crystal, space group, method, volume-normalized absorption cross section of a small nanosphere in water (400–700 nm) [μm²/μm³], volume-normalized absorption cross section of a small nanosphere in water (700–1350 nm) [μm²/μm³]
tetragonal ZrCoNi2, P4/mmm, r²SCAN, 7.8, 2.4
monoclinic P2H4I3, C2/c, r2SCAN+rVV10, 20, 0.53